First-principles data

According to r2SCAN+rVV10, monoclinic Tl3Ba2PaS6 [No. 12] has a single-crystal elastic constant C46 of 9.0 GPa.

According to r2SCAN+rVV10, orthorhombic TaMoTe4 [No. 31] has a single-crystal elastic constant C11 of 117 GPa, a single-crystal elastic constant C12 of 35.8 GPa, a single-crystal elastic constant C13 of 26.8 GPa, a single-crystal elastic constant C22 of 151 GPa, a single-crystal elastic constant C23 of 18.1 GPa and a single-crystal elastic constant C33 of 52.6 GPa.

At the r2SCAN level, tetragonal Ru5Ga4Ge [No. 123] shows a single-crystal elastic constant C11 of 350 GPa, a single-crystal elastic constant C12 of 165 GPa, a single-crystal elastic constant C13 of 166 GPa, a single-crystal elastic constant C33 of 350 GPa, a single-crystal elastic constant C44 of 83.9 GPa and a single-crystal elastic constant C66 of 104 GPa.

According to r2SCAN, tetragonal Sc4TiN4 [No. 87] has a single-crystal elastic constant C11 of 343 GPa, a single-crystal elastic constant C12 of 85.1 GPa, a single-crystal elastic constant C13 of 101 GPa, a single-crystal elastic constant C33 of 339 GPa, a single-crystal elastic constant C44 of 119 GPa and a single-crystal elastic constant C66 of 140 GPa.